Computed values

1. Li2ZrI6 [R-3]: HSE06+D3 unit cell volume (hexagonal axes, Z = 3) 945.9 Å³, volume per atom 35.03 Å³
2. Ba2HFCl2 [P-4m2]: PET-MAD-S 1.6 (machine-learned potential) cell volume V 140.3 Å³, number of formula units Z 1
3. K2UTcO6 [Fm-3m]: r2SCAN meta-GGA conventional cell volume 549.6 Å³, number of formula units Z 4, volume per atom 13.74 Å³
4. cubic GeSe: r2SCAN+rVV10 cell volume V (Z = 4) 174.9 Å³